DFT results

Q: What does r2SCAN+D3(BJ) give for barium niobium oxide (BaNb₂O₆) (space group C2/m)?
A: The relative permittivity ε_r (electronic contribution, averaged over directions) is 3.892 and the n_avg (long-wavelength limit, mean over directions) is 1.973.

Q: What does DFT (r2SCAN) give for LiTa3Rh4Sb4 (space group I-42m)?
A: The average volume per atom is 19.4 Å³/atom.

Task: estimate the DFT (r2SCAN) result for BaAu₂Zn₄ intermetallic (space group Pnma).
Answer: DOS(E_F) 0.37 per eV per atom

Task: estimate the DFT (r2SCAN) result for ZnTaO3F (space group P-1).
Answer: NN Ta–O separation 1.79 angstrom, NN Zn–O separation 1.86 angstrom and NN Zn–F separation 2.05 angstrom

Q: What does DFT (r2SCAN) give for K₃RbGe₂As₄ (space group Cm) (uniaxially strained by -2% along [100]) (remark: without LO-TO splitting)?
A: The maximum zone-center phonon frequency (no LO-TO splitting) is 272 cm-1.

Q: What does r2SCAN+rVV10 give for P-4m2 HgCdTe2(100) [zincblende (110)] on P63mc BeO(11-20)?
A: The work of separation is 0.24 J/m2, the minimum distance across the interface d_min is 3.25 angstrom and the interface dipole is -0.09 eV.

Q: What does r2SCAN shifted to the HSE06 gap give for strontium tin oxide (Sr₂SnO₄) (space group P4₂/ncm)?
A: The n_o(589 nm) is 1.88 and the refractive index n_c at 589 nm is 1.90.

Q: What does PBE0 give for a substitutional Ti impurity at the Hf site complexed with a substitutional F impurity at the O site in monoclinic HfO₂ (space group P2₁/c)?
A: The transition level ε(0/+1) measured from the VBM is 3.67 eV and the transition level ε(-1/0) measured from the VBM is 5.32 eV.